First-principles data

| crystal | space group | theory | result |
|---|---|---|---|
| ordered Cu$_3$Sn$_{0.5}$Ge$_{0.5}$ | #25 | optB88-vdW | conventional cell volume (8 atoms) 115.6 Å³ |
| AgPd$_3$ | #221 | DFT-LDA | unit cell volume 58.42 Å³; number of atoms in the cell 4 |
| SrCl$_2$ | #58 | GGA-PBEsol | unit cell volume 195.7 Å³; number of formula units Z 2 |
| Ga$_3$AlP$_4$ | #121 | r²SCAN+rVV10 | cell volume 322.9 Å³; number of formula units Z 2; volume per atom 20.18 Å³ |
| Hf3Pt2Ni | P21/m | GGA-PBEsol | unit cell volume (12 atoms) 210.0 Å³; volume per atom 17.50 Å³ |
| Y2HgO4 | C2/m | HSE | unit cell volume 414.4 Å³; number of atoms in the cell 28 |
| InGa$_5$P$_5$Sb | #156 | DFT-LDA | volume of the conventional unit cell (Z = 1) 263.8 Å³ |
| Cs$_3$Li$_2$In$_3$Br$_{12}$ | #6 | r²SCAN | unit cell volume 648.2 Å³; number of formula units Z 1 |
| Ti$_2$RuC | #194 | PET-OMat-S (machine-learned potential) | unit-cell volume 102.4 Å³; number of formula units Z 2 |
| In4GaAs3Sb2 | R3m | r²SCAN+rVV10 | unit cell volume (hexagonal axes, 30 atoms) 887.9 Å³ |
| InGa3Se3S | P3m1 | r²SCAN+rVV10 | unit cell volume 200.2 Å³; number of formula units Z 1 |
| La$_2$Zn$_3$Sn$_6$ | #63 | r²SCAN | volume of the unit cell (Z = 4) 1104 Å³ |
| LiAlO$_2$ | #156 | GGA-PBE | cell volume V (4 atoms) 41.10 Å³ |
| Cs$_3$TlF$_4$ | #160 | SevenNet-l3i5 (machine-learned potential) | cell volume V (hexagonal axes) 683.2 Å³; number of atoms in the cell 24 |
| HfZrAg2 | P4mm | r²SCAN | volume of the unit cell 78.62 Å³; number of formula units Z 1 |
| Sc$_3$CuN | #74 | r²SCAN | unit-cell volume 325.2 Å³; number of atoms in the cell 20 |
| ordered Mg$_{0.25}$Zn$_{0.75}$Te | #156 | DFT-LDA | unit cell volume 229.2 Å³; number of atoms in the cell 8 |
| GeSi$_4$ | #12 | SevenNet-l3i5 (machine-learned potential) | cell volume 420.7 Å³; number of formula units Z 4 |
| CdZn4Te4S | I-4 | r²SCAN+rVV10 | unit cell volume 543.8 Å³; number of formula units Z 2 |
| Ti$_4$InC$_2$Bi | #187 | r²SCAN | unit-cell volume 123.8 Å³; number of formula units Z 1 |
| Pt$_5$SiH$_2$ | #123 | r²SCAN | unit cell volume (8 atoms) 105.4 Å³; volume per atom 13.17 Å³ |
| Pd$_8$Zn$_2$Sb | #12 | GGA-PBEsol | unit cell volume 325.3 Å³; number of atoms in the cell 22; volume per atom 14.79 Å³ |
| Sr3CaAu4Sb4 | Fmm2 | HSE | unit cell volume 1353 Å³; number of atoms in the cell 48 |
| Zn4Ta2O9 | P-3c1 | r²SCAN | unit cell volume (Z = 2) 327.9 Å³ |
| ZnS | #186 | Stillinger-Weber (force field) | volume of the conventional unit cell (Z = 16) 632.0 Å³ |
| Al2TiTe5 | C2/m | r²SCAN+rVV10 | unit cell volume (Z = 4) 1008 Å³ |
| TiNiGe$_2$ | #31 | GGA-PBEsol | unit cell volume 114.5 Å³; number of formula units Z 2; volume per atom 14.31 Å³ |
| Ag2As2O7 | Fd-3m | r²SCAN | cell volume V (Z = 8) 919.6 Å³; volume per atom 10.45 Å³ |
| Cu$_2$SiTe$_3$ | #9 | r²SCAN+rVV10 | cell volume 614.4 Å³; number of atoms in the cell 24 |
| SrO$_2$ | #15 | r²SCAN | unit cell volume (Z = 4) 179.8 Å³ |
| Sc$_2$HfPd$_2$Sn | #141 | r²SCAN | unit-cell volume 945.6 Å³; number of atoms in the cell 48; volume per atom 19.70 Å³ |
| B$_3$N$_2$P | #21 | r²SCAN | cell volume (Z = 4) 185.9 Å³ |